Calculated properties

## Ba₂MnSb₂O [I-4m2, No. 119]
r²SCAN results
total magnetic moment per formula unit: 0.00 μB

## La₂Co₃Ni₇ [P6/mmm, No. 191]
r²SCAN results
total magnetic moment per formula unit: 7.15 μB

## YNi2Be2 [I4/mmm]
r²SCAN+rVV10 results
total magnetic moment per formula unit: 0.00 μB

## IrTa₃W₂CN₃ [Pmm2, No. 25]
GGA-PBEsol results
total magnetic moment per formula unit: 0.00 μB

## defect chalcopyrite cadmium thiogallate
r²SCAN results
total magnetic moment per formula unit: 0.00 μB

## ScRhSb [Pnma]
r²SCAN results
total magnetic moment per formula unit: 0.00 μB

## YFeI [P-3m1, No. 164]
LDA+SOC results
total magnetic moment per formula unit: 0.96 μB

## NF₃ (nitrogen trifluoride) [P2₁3, No. 198]
r²SCAN+rVV10 results
total magnetic moment per formula unit: 0.00 μB

## BeSiS [Pnma]
r²SCAN results
total magnetic moment per formula unit: 0.00 μB

## Ni3Sn4 [C2/m]
r²SCAN results
total magnetic moment per formula unit: 0.00 μB

## Pd9Te [P4/nmm]
r²SCAN results
remark: the magnetic order is undecided
total magnetic moment per formula unit: 0.00 μB

## MoCoGe [Pnma, No. 62]
r²SCAN results
total magnetic moment per formula unit: 1.01 μB